First-principles data

formula; space group; method; result
zero-dimensional perovskite Cs4PbBr6; R-3c; GGA-PBE; cell volume (hexagonal axes, Z = 6) 2999 Å³
LuNi₄Au; #216; mBEEF; "cell volume 318.2 Å³; number of atoms in the cell 24; volume per atom 13.26 Å³"
Li2ScFeF7; Imma; PBE+U; cell volume (Z = 4) 579.5 Å³
LaAu₂AgGa₂; #164; GGA-PBEsol; cell volume (Z = 1) 119.5 Å³